Computed values

With r2SCAN+rVV10 with HSE06 band edges, we obtain for a nitrogen atom occupying a selenium lattice site in InCuGeSe4 (space group I-4) an emission width at 300 K (electron capture at charge 0) of 0.24 eV.
Calculations on Sn3AuPt4La2 (space group P-4m2) with r2SCAN yield a mean Bader basin volume (La) of 22.6 Å³, a mean Bader basin volume (Pt) of 24.8 Å³, a mean Bader basin volume (Au) of 21.8 Å³ and a mean Bader basin volume (Sn) of 19.3 Å³.
With r2SCAN, we obtain for Ag4Mg (space group Immm) a formation energy of -0.08 eV per atom.
With r2SCAN, we obtain for Nb2MoRu5B2 (space group P4/mbm) a reflectance (450 nm) of 61 %, a reflectance (550 nm) of 59 %, a reflectance (633 nm) of 57 % and a reflectance (650 nm) of 57 %.
Calculations on Im-3m Cr(100) on P63mc BeO(10-10) with r2SCAN+rVV10 with HSE06 band edges (remark: this method failed a lab check: a barrier's change between two metals on one substrate) yield an electron barrier of 4.51 eV and a hole barrier of 5.08 eV.
Calculations on In2MnK2O6 (space group C2/m) with HSE06 yield a calculated band gap of 3.80 eV.
With r2SCAN+rVV10, we obtain for TiMo3S2Te6 (space group P3m1) a formation energy of -0.51 eV per atom.
Calculations on an aluminum atom occupying a magnesium lattice site in Zr4Mg3 (space group P6_3/m) (1 in 12) with r2SCAN yield a lattice constant a of 8.530 Å, a lattice constant c of 4.992 Å, a mean distance from the doped site to its 12 nearest neighbours of 3.124 Å and a change in volume per atom of -1.148 %.
Calculations on PdPt3Fe4 (space group C2/m) with EAM (force field) yield a bulk modulus of 206 GPa.
Calculations on AlInAg2Se4 (space group I-4) with r2SCAN yield a lowest optical phonon at the zone centre (negative if imaginary) of 25.39 cm⁻¹.
With r2SCAN, we obtain for Hf3SiN (space group Cmcm) a bulk modulus of 186 GPa.
With r2SCAN, we obtain for HfU2Li3S6 (space group C2/m) a volume of 19.8 Å³ per atom.